Calculated properties

r2SCAN+rVV10 gives C6H6Au2N4Sn (C2/c, no. 15) an average electron effective mass of 0.61 m_0.